r2SCAN+rVV10 gives K₈Bi₂Po (Immm) a nearest neighbours (K–K) of 3.58 Å, a nearest neighbours (K–Po) of 3.58 Å and a nearest neighbours (K–Bi) of 3.61 Å.

r2SCAN+rVV10 gives Cu2In2Te3S (C2) a bulk modulus of 57 GPa.

r²SCAN predicts that Na₂BiCuF₈ (P-1) has a nearest neighbours (Cu–F) of 1.75 Å, a nearest neighbours (Bi–F) of 2.23 Å and a nearest neighbours (Na–F) of 2.28 Å.

r²SCAN gives La₃Ir₂ (0001) (R-3) (terminated by 3 La over 3 Ir and, on the other side, terminated by La over 3 La) a mean surface energy of 0.88 J/m² and a mean tensile surface stress averaged over directions of 1.1 N/m.

r²SCAN predicts that ordered Ga₀.₅Al₀.₅Sb (R3m) has a lowest optical phonon at the zone centre (negative if imaginary) of 46.68 cm⁻¹, a mean lattice thermal conductivity at 300 K of 41.35 W/(m K), a lattice thermal conductivity across the c axis at 300 K of 41.49 W/(m K), a lattice thermal conductivity along the c axis at 300 K of 41.08 W/(m K) and a mean lattice thermal conductivity at 300 K with a single isotope of each element of 42.28 W/(m K).

r²SCAN gives La₂IrAgAl (P2₁/m) an elastic constant (C44) of 8.8 GPa, an elastic constant (C55) of 29.2 GPa, an elastic constant (C66) of 24.0 GPa, an elastic constant (C15) of 2.1 GPa, an elastic constant (C25) of 5.2 GPa and an elastic constant (C35) of 3.5 GPa.

r²SCAN predicts that Th₄SbTe₃ (104) (P4/mmm) (remark: on (104), next to Th) has a barrier to splitting adsorbed NH3 in r2SCAN of 0.65 eV, an energy of NH3's fragments side by side in r2SCAN of -2.70 eV and a transition-state energy for splitting NH3 in r2SCAN of -0.389 eV.

r²SCAN gives IrPdZnGa (P4mm) a formation energy of -0.51 eV per atom.